## TiI2Cl (space group No. 38)
r2SCAN+U+rVV10 shifted to the HSE06 gap results
refractive index at long wavelengths: 2.19
electronic permittivity: 4.79
refractive index at 589 nm: 2.39
birefringence at long wavelengths: 0.188
birefringence at 589 nm: 0.268
onset of direct absorption at 1 per μm: 2.28 eV

## Cs2CrTiS4 (space group No. 70)
r2SCAN+rVV10 shifted to the HSE06 gap results
calculated onset above band gap: 0.07 eV
onset of direct absorption at 10 per μm: 3.35 eV
direct absorption at 589 nm: 4.1 per μm
efficiency of an ideal solar cell 0.5 μm thick by direct absorption: 23.9 %

## InP, Pt_{i} migration, zinc-blende, charge state +1, unpaired electrons: 1
RPA+ on HSE06's orbitals results
remark: The program warned of lost_moment
migration barrier (in all three dimensions): 0.96 eV

## non-crystalline silicon calcium oxide (Ca/(Si+Ca) = 0.37)
r2SCAN+rVV10 results
remark: a learned potential made the glass
electronic dielectric constant: 2.55
static dielectric constant: 7.24